Computed values

At the GGA-PBEsol level, Mg₃N₂ (R3̄c) shows an average volume per atom of 12.0 Å³ per atom. According to r2SCAN+U shifted to the HSE06 gap, CoO₂ (Pnma) has a computed absorption onset energy minus bandgap of 0.16 eV, a threshold energy for direct absorption of 10 per micrometer of 1.96 eV, a direct-transition absorption coefficient α(589 nm) of 23 per μm and an ideal solar cell efficiency η (thickness L = 0.5 μm, direct absorption) of 23.7 %. At the r2SCAN meta-GGA level, Y₂Ni₄Ge₂SbAs (Amm2) shows a B0 of 121 GPa. According to r2SCAN meta-GGA, ScHf₂N₂ (Immm) has an E_form of -1.61 eV/atom.